Computed values

## Ag<sub>4</sub>BaTe<sub>3</sub>(100) surface (P4/mmm), outermost layer a half-occupied layer of Ag<sub>2</sub>Te<sub>2</sub>, subsurface BaAg<sub>2</sub>Te, from the bulk band edges
HSE06 hybrid DFT results
surface electron affinity: 4.5 eV

## Ag<sub>5</sub>BiO<sub>4</sub>(10-1) surface (P2<sub>1</sub>/c), outermost layer a half-occupied layer of Ag, subsurface O, O, Ag<sub>2</sub>Bi, Ag<sub>2</sub>O<sub>4</sub>, Ag<sub>2</sub>Bi, O, O, 4 Ag and O, from the bulk band edges
r2SCAN meta-GGA results
surface electron affinity: 3.4 eV

## MgO<sub>6</sub>RhSr<sub>2</sub>(001) surface (I4/m), outermost layer MgRhO<sub>4</sub>, subsurface Sr<sub>2</sub>O<sub>2</sub>, from the bulk band edges
r2SCAN meta-GGA results
surface electron affinity: 5.5 eV

## Ag<sub>2</sub>CaS<sub>2</sub>(11-20) surface (P-3m1), 10.3 Å thick layer
GGA-PBEsol results
surface electron affinity: 3.8 eV

## Ba2TiS4 (P21/m), (001) surface, ending in Ba over S, from the bulk band edges
r²SCAN+rVV10 results
surface electron affinity: 2.0 eV

## La<sub>2</sub>MoO<sub>6</sub>(112) surface (I4<sub>1</sub>/acd), outermost layer O, subsurface 2 La, from the bulk band edges
r2SCAN meta-GGA results
surface electron affinity: 2.5 eV

## 6H-perovskite Ba<sub>3</sub>MgO<sub>9</sub>Ru<sub>2</sub>(10-10) surface, outermost layer Ba<sub>2</sub>O<sub>2</sub> (out of Ba<sub>2</sub>Ru<sub>2</sub>O<sub>2</sub>), subsurface 2 O, 2 Ru (out of Ba<sub>2</sub>Ru<sub>2</sub>O<sub>2</sub>) and 4 O, from the bulk band edges
r2SCAN meta-GGA results
surface electron affinity: 2.0 eV

## Bi4Ta2O11 (P-1), (010) surface, ending in BiO over O, from the bulk band edges
HSE06 hybrid DFT results
surface electron affinity: 2.1 eV

## AgGaTe2 (P21/c), (010) surface, 12.2 Å film
HSE06 hybrid DFT results
surface electron affinity: 3.8 eV

## ordered MgSe<sub>0.75</sub>S<sub>0.25</sub>(100) surface (Pmn2<sub>1</sub>), outermost layer Mg<sub>2</sub>Se<sub>2</sub>, subsurface Mg<sub>2</sub>SeS, from the bulk band edges
HSE06 hybrid DFT results
surface electron affinity: 3.1 eV

## GdP5 (P21/m), (10-1) surface, ending in 2 P over GdP2, from the bulk band edges
r2SCAN meta-GGA results
surface electron affinity: 5.2 eV

## GeInSe<sub>3</sub>(0001) surface (P-31m), outermost layer 3 Se, subsurface Ge, from the bulk band edges
r²SCAN+rVV10 results
surface electron affinity: 5.0 eV

## HfNbO4 (I41md), (100) surface, ending in O over HfNbO2, from the bulk band edges
r2SCAN meta-GGA results
surface electron affinity: 3.8 eV

## Bi<sub>2</sub>CaO<sub>4</sub>(001) surface (C2/m), 12.2 Å thick layer
vdW-DF3-opt2 results
surface electron affinity: 3.8 eV

## Ga<sub>2</sub>SnTe(110) surface (I-42d), 13.1 Å thick layer
WC results
surface electron affinity: 4.0 eV